{"compound": "amorphous Sn₁₁In₁₀.₆Al₉.₅Ga₆.₈O₆₂.₂", "method": "r2SCAN+rVV10", "remark": "a learned potential made the glass", "clamped-ion relative permittivity": 3.82, "ε(0)": 13.1}
{"compound": "amorphous Sb26Ge12S49Se13", "method": "r2SCAN+rVV10", "remark": "a learned potential made the glass", "clamped-ion relative permittivity": 6.80, "ε(0)": 15.1}
{"compound": "amorphous La38Ti33Zr29 oxide", "method": "r2SCAN+rVV10", "remark": "a learned potential made the glass", "clamped-ion relative permittivity": 4.57, "ε(0)": 24.6}
{"compound": "amorphous Al₂₁.₈Ti₁₀.₇Hf₄.₄O₆₃", "method": "r2SCAN+rVV10", "remark": "a learned potential made the glass", "clamped-ion relative permittivity": 3.77, "ε(0)": 15.0}
{"compound": "amorphous Sn₁₃.₆Ga₁₃.₂Zn₁₃.₂O₆₀.₁", "method": "r2SCAN+rVV10", "remark": "a learned potential made the glass", "clamped-ion relative permittivity": 4.07, "ε(0)": 14.2}
{"compound": "amorphous Si21Sb13Te66", "method": "r2SCAN+rVV10", "remark": "a learned potential made the glass", "clamped-ion relative permittivity": 12.1, "ε(0)": 20.1}
{"compound": "amorphous Al₂₃Y₁₁.₃Hf₄.₇O₆₀.₉", "method": "r2SCAN+rVV10", "remark": "a learned potential made the glass", "clamped-ion relative permittivity": 3.31, "ε(0)": 13.1}
{"compound": "amorphous Si₁₉.₂Al₁₇O₆₃.₈", "method": "r2SCAN+rVV10", "remark": "a learned potential made the glass", "clamped-ion relative permittivity": 2.39, "ε(0)": 5.58}
{"compound": "amorphous GeAsSe (atomic ratio Ge:As:Se = 29:38:33)", "method": "r2SCAN+rVV10", "remark": "a learned potential made the glass", "clamped-ion relative permittivity": 12.2, "ε(0)": 18.0}
{"compound": "amorphous In62Hf30Sn8 oxide", "method": "r2SCAN+rVV10", "remark": "a learned potential made the glass", "clamped-ion relative permittivity": 4.34, "ε(0)": 16.2}
{"compound": "amorphous Si63Ba37 oxide", "method": "r2SCAN+rVV10", "remark": "a learned potential made the glass", "clamped-ion relative permittivity": 2.68, "ε(0)": 9.48}
{"compound": "amorphous Al–Si–Hf–O–N (18.9 at.% Al, 12.3 at.% Si, 7.3 at.% Hf, 49.2 at.% O and 12.3 at.% N)", "method": "r2SCAN+rVV10", "remark": "a learned potential made the glass", "clamped-ion relative permittivity": 3.34, "ε(0)": 10.5}
{"compound": "amorphous Si₂₇.₈Sr₈.₃O₆₃.₉", "method": "r2SCAN+rVV10", "remark": "a learned potential made the glass; the cells have voids", "clamped-ion relative permittivity": 2.38, "ε(0)": 6.57}
{"compound": "amorphous Zn₂₀.₆In₁₆.₈Sn₅.₆O₅₇", "method": "r2SCAN+rVV10", "remark": "a learned potential made the glass", "clamped-ion relative permittivity": 4.47, "ε(0)": 15.4}
{"compound": "amorphous Si–Zr–Al–O–N (29.4 at.% Si, 8.6 at.% Zr, 2.9 at.% Al, 16.5 at.% O and 42.6 at.% N)", "method": "r2SCAN+rVV10", "remark": "a learned potential made the glass", "clamped-ion relative permittivity": 4.35, "ε(0)": 11.6}
{"compound": "amorphous Hf48Zr31Al21 oxynitride with 7% N", "method": "r2SCAN+rVV10", "remark": "a learned potential made the glass", "clamped-ion relative permittivity": 4.45, "ε(0)": 20.0}